Calculated properties

Compound, Space group, Case, Theory, Remark, E_form [eV/atom], expt.
hexagonal SnCo, "P63/mmc, No. 194", -, PBEsol, -, -0.05, "SnCo (P6/mmm): formation enthalpy -7 kcal/mol, or -0.15 eV/atom (298 K)"
orthorhombic TlNCl, "Immm, No. 71", -, r²SCAN+rVV10, -, -0.78, -
orthorhombic AlCd2AgO4, "Pmn21, No. 31", -, B3LYP, -, -1.68, -
triclinic GaBrI2, "P-1, No. 2", -, r²SCAN+D4, doubtful: it includes the strain energy of another functional's geometry, -0.90, -
monoclinic Ir4WV, "P2/m, No. 10", superlattice with a 1 + 1 repeat, HSE06, -, -0.35, -
ZrNi5Si, P4/mmm, -, r2SCAN, -, -0.40, -
monoclinic In4Rh5Li, "C2/m, No. 12", -, r2SCAN, -, -0.51, -
triclinic IrNi3As3Se5, "P1, No. 1", -, OFR2, -, -0.36, -
tetragonal Pt4MnLa2Sb3, "P-4m2, No. 115", -, r2SCAN, -, -0.99, -
CsKNa2Te2, P21/m, -, MACE-MPA-0 (machine-learned potential), -, -1.02, -
monoclinic TiLaKS4, "P21/m, No. 11", -, r²SCAN+rVV10, -, -1.91, -
TiSnO4, Cmmm, -, r²SCAN+rVV10, -, -2.64, -